Computed values

At the r2SCAN level, TaGa2 [I4_1/amd, tetragonal] shows a total magnetic moment per atom of 0.0 μB/atom.
At the r2SCAN level, HgGaTe2 [R-3m, rhombohedral] shows a total magnetic moment per atom of 0.0 μB/atom.